Simulation summary

At the r2SCAN+U level, Li10MnO6 [Pnma] shows a total magnetization per formula unit of 0.00 Bohr magnetons.
According to PBE+U, Sr2ScCrO5 [Ima2] (remark: another spin order may be lower) has a total spin moment of 3.00 μB per formula unit.
According to OFR2, rock-salt TiN [Fm-3m] has a magnetic moment of 0.00 μB/formula unit.
According to r2SCAN, rhombohedral Cs$_{2}$Sr$_{3}$Si$_{8}$ [R$\bar{3}$m] has a total magnetic moment of 0.00 μB/formula unit.